Within DFT-PBE, hexagonal Gd2O3 (P-3m1) is found to have a unit cell volume (5 atoms) of 72.34 Å³. Within DFT-r2SCAN, Mn3Co4Al (Im-3m) is found to have a unit cell volume (16 atoms) of 182.4 Å³. BeNiN (P-6m2) was studied in DFT-r2SCAN, where its unit cell volume equals 26.73 Å³ and its number of formula units Z equals 1. Within PET-OMat-S (machine-learned potential), cubic SiSn (F-43m) is found to have a unit cell volume of 223.8 Å³, a number of atoms in the cell of 8 and a volume per atom of 27.98 Å³. Within DFT-r2SCAN, monoclinic LaPt2Sn2 (P21/m) is found to have a unit cell volume of 242.1 Å³, a number of atoms in the cell of 10 and a volume per atom of 24.21 Å³. monoclinic GeC3O8 (C2) was studied in MACE-MPA-0+D3(BJ) (machine-learned potential), where its unit cell volume equals 219.7 Å³ and its number of atoms in the cell equals 24. Within DFT-HSE06, tetragonal Rh2HgZnIn4 (P42/m) is found to have a unit cell volume of 343.0 Å³, a number of atoms in the cell of 16 and a volume per atom of 21.44 Å³. monoclinic YFe2O4 (C2) was studied in PBE+U, where its unit cell volume (28 atoms) equals 363.7 Å³. Within DFT-PBEsol, rhombohedral Cd7S4Se3 (R3m) is found to have a unit cell volume (hexagonal axes) of 1102 Å³ and a number of formula units Z of 3. Ti5WZn2 (I4/mmm) was studied in DFT-PBEsol, where its unit cell volume (16 atoms) equals 248.2 Å³. Within DFT-PBEsol, BaSc2Se4O12 (P-1) is found to have a unit cell volume (19 atoms) of 297.6 Å³. Within DFT-PBEsol, trigonal SrCa2Bi2 (P-3m1) is found to have a unit cell volume (5 atoms) of 184.1 Å³. Within DFT-PBEsol, IrNiSi2 (Pmn21) is found to have a unit cell volume (8 atoms) of 105.2 Å³ and a volume per atom of 13.15 Å³. Within DFT-PBEsol, Ga6Se7 (P21/m) is found to have a unit cell volume of 550.2 Å³ and a number of atoms in the cell of 26. Within PET-OMat-S (machine-learned potential), hexagonal Mn3Ga (remark: not the ground state) is found to have a unit cell volume (Z = 2) of 96.98 Å³. Within DFT-r2SCAN, tetragonal HfRhIrIn (I-4m2) is found to have a unit cell volume of 134.0 Å³ and a number of formula units Z of 2. monoclinic Sr11MgV24O72 (Pm) was studied in DFT-r2SCAN, where its unit cell volume equals 1336 Å³ and its number of formula units Z equals 1. hcp Pd was studied in PET-OMAD-S (machine-learned potential), where its unit cell volume equals 29.20 Å³ and its number of atoms in the cell equals 2. K2Ag2ZrS4 (C222) was studied in PET-OMat-S (machine-learned potential), where its unit cell volume (Z = 2) equals 491.5 Å³ and its volume per atom equals 27.30 Å³. cubic NaLi2P (Fm-3m) was studied in mBEEF, where its unit cell volume (Z = 4) equals 233.3 Å³. chalcopyrite CuGaSe2 was studied in r2SCAN+rVV10, where its unit cell volume equals 344.8 Å³ and its number of formula units Z equals 4. Within r2SCAN+rVV10, CsAsTe2 (C2/c) is found to have a unit cell volume (16 atoms) of 689.0 Å³ and a volume per atom of 43.06 Å³. rhombohedral Pb4SnTe5 (R-3m) was studied in PET-MAD-S 1.6 (machine-learned potential), where its unit cell volume (hexagonal axes, 30 atoms) equals 1039 Å³ and its volume per atom equals 34.65 Å³. monoclinic Rb2Cd3O4 (Cm) was studied in DFT-r2SCAN, where its unit cell volume equals 344.2 Å³, its number of formula units Z equals 2 and its volume per atom equals 19.12 Å³.